According to r2SCAN+D3(BJ)-ATM, AgRhS2 (space group P-3m1) has an electron band mass of 0.24 mₑ.